NbHf3O8 (Amm2); PET-OMat-S (machine-learned potential); volume of the conventional unit cell 267.6 Å³; number of formula units Z 2
Ce4OS4Cl2 (Cmc21); DFT (r2SCAN); volume of the conventional unit cell (44 atoms) 1037 Å³
In2Au2AgNi (P3m1); WC; volume of the conventional unit cell (6 atoms) 105.0 Å³
Al2CuCo2 (Fmmm); MACE-MPA-0 (machine-learned potential) (remark: doubtful: it relaxed to a cell whose proportions differ from the given one's by over 8%); volume of the conventional unit cell (Z = 4) 241.4 Å³